DFT results

| compound | symmetry | functional | B/G ratio | speed of sound (longitudinal) [km s⁻¹] | transverse acoustic velocity [km s⁻¹] | average elastic wave velocity v_m [km s⁻¹] | T_D [K] | glass limit of κ_lat [W/(m K)] |
|---|---|---|---|---|---|---|---|---|
| CoGaCrO4 | P4122 | r2SCAN+U | 2.40 | 7.37 | 3.81 | 4.27 | 582 | 1.7 |